Calculated properties

1. Fe-Co-Ni compound Fe<sub>2</sub>CoNi in P2/m, no. 10: EAM (force field) unit cell volume 45.04 Å³, number of formula units Z 1
2. RbB<sub>3</sub>O<sub>5</sub> (rubidium triborate) in Fdd2, no. 43: DFT-PBE cell volume 1028 Å³, number of atoms in the cell 72
3. strontium chromium oxide (Sr<sub>3</sub>Cr<sub>2</sub>O<sub>5</sub>) in Immm, no. 71: r2SCAN+U unit-cell volume (Z = 2) 287.4 Å³, volume per atom 14.37 Å³
4. hexagonal Lu2GaScSe6 in P-6m2, No. 187: MACE-MPA-0 (machine-learned potential) unit cell volume (Z = 1) 267.4 Å³
5. MoSe<sub>2</sub> (molybdenum diselenide) in P-6m2, no. 187: HSE06+D3 cell volume 65.79 Å³, number of formula units Z 1
6. CaIr2C2 in Fddd: optB88-vdW cell volume V (40 atoms) 572.8 Å³
7. Co-Ni-In compound CoNiIn<sub>2</sub> in P4/mmm, no. 123: DFT (LDA) unit cell volume (Z = 1) 57.17 Å³
8. yttrium gold sulfide (YAu<sub>3</sub>S<sub>3</sub>) in R-3c, no. 167: r2SCAN+rVV10 cell volume (hexagonal axes, Z = 6) 962.2 Å³
9. GeSSe in P3m1, no. 156: PBE+D3(BJ) conventional cell volume 62.27 Å³, number of atoms in the cell 3, volume per atom 20.76 Å³
10. tungsten cobalt arsenide (W<sub>6</sub>Co<sub>6</sub>As) in R-3m, no. 166: DFT (r2SCAN) cell volume (hexagonal axes) 495.7 Å³, number of formula units Z 3
11. barium silicide (Ba<sub>6</sub>Si) in R-3, no. 148: DFT (r2SCAN) unit cell volume (hexagonal axes, Z = 3) 1315 Å³, volume per atom 62.62 Å³
12. Y-Rh-Ag compound YRhAg in Cmcm, no. 63: DFT (r2SCAN) cell volume V (Z = 4) 235.3 Å³, volume per atom 19.61 Å³
13. BaSb<sub>2</sub>Al<sub>2</sub>O<sub>7</sub> in R32, no. 155: DFT (r2SCAN) unit cell volume (hexagonal axes) 619.5 Å³, number of atoms in the cell 36
14. rock-salt MgSe in Fm-3m: PET-OMAD-S (machine-learned potential) cell volume 161.6 Å³, number of formula units Z 4, volume per atom 20.20 Å³
15. Zr2GeSiSe8 in Pmmm: MACE-MPA-0 (machine-learned potential) cell volume V (12 atoms) 302.8 Å³
16. Ni<sub>2</sub>SiTe in R3m, no. 160: DFT (r2SCAN) cell volume (hexagonal axes, 96 atoms) 1566 Å³
17. CoSn<sub>3</sub>(PO<sub>4</sub>)<sub>4</sub> in Pm, no. 6: r2SCAN+U unit cell volume 306.2 Å³, number of atoms in the cell 24
18. Sc<sub>2</sub>CO in R3m, no. 160: SevenNet-l3i5 (machine-learned potential) unit cell volume (hexagonal axes, Z = 3) 177.8 Å³, volume per atom 14.81 Å³
19. bismuth rhenium oxide (BiReO<sub>5</sub>) in P2<sub>1</sub>, no. 4: r2SCAN+rVV10 cell volume 222.0 Å³, number of atoms in the cell 14
20. nickel indium antimonide (Ni<sub>2</sub>In<sub>3</sub>Sb) in Fmm2, no. 42: DFT (r2SCAN) unit cell volume (24 atoms) 444.8 Å³, volume per atom 18.53 Å³
21. Zr-Pd-Li compound ZrPdLi in Fmm2, no. 42: DFT (r2SCAN) conventional cell volume 205.9 Å³, number of formula units Z 4
22. sodium copper antimonide (NaCu<sub>4</sub>Sb<sub>2</sub>) in R-3m, no. 166: DFT (r2SCAN) volume of the conventional unit cell (hexagonal axes, Z = 3) 396.1 Å³
23. zinc gallium sulfide (Zn<sub>2</sub>Ga<sub>2</sub>S<sub>5</sub>) in R3m, no. 160: r2SCAN+rVV10 unit cell volume (hexagonal axes, 27 atoms) 526.5 Å³
24. strontium manganese germanide (SrMnGe) in P4/nmm, no. 129: DFT-PBEsol cell volume 142.3 Å³, number of atoms in the cell 6, volume per atom 23.72 Å³